Simulation summary

HfPd2 in Fddd; BEEF-vdW; conventional cell volume (24 atoms): 414.2 Å³
Ti2AlC in R-3m; LDA; unit cell volume (hexagonal axes, 12 atoms): 160.9 Å³
Rh3Zn in I4/mmm; r²SCAN; volume of the unit cell (Z = 2): 108.7 Å³
As2In3N in No. 119; PBEsol+D3(BJ); cell volume V (Z = 2): 270.3 Å³; volume per atom: 22.53 Å³
WMoRh2 in I4/mmm; LDA; volume of the unit cell (8 atoms): 112.6 Å³
NP2Zr6 in No. 12; r²SCAN; unit cell volume (18 atoms): 321.8 Å³
elpasolite F6GdNaRb2; GGA-PBE; unit cell volume (Z = 4): 750.4 Å³
PdRh3Sn4Sr2 in No. 115; r²SCAN; unit cell volume: 225.2 Å³; number of atoms in the cell: 10
BiGeInS in No. 156; rev-vdW-DF2; volume of the unit cell: 117.0 Å³; number of formula units Z: 1
β-platinum(IV) oxide; r²SCAN; cell volume: 64.38 Å³; number of atoms in the cell: 6
PdAuO2 in P2/m; LDA; conventional cell volume: 52.95 Å³; number of formula units Z: 1
Mo3Sc2 in No. 139; r²SCAN; conventional cell volume: 187.2 Å³; number of formula units Z: 2
Y4GaN5 in Immm; AM05; unit-cell volume (Z = 2): 269.2 Å³
La2O6SnTi in No. 14; SevenNet-l3i5 (machine-learned potential); cell volume (20 atoms): 290.7 Å³
rock-salt HfC in Fm-3m; PET-OMAD-S (machine-learned potential); cell volume (8 atoms): 97.99 Å³
aluminum arsenide; GGA-PBE; unit-cell volume: 188.5 Å³; number of atoms in the cell: 8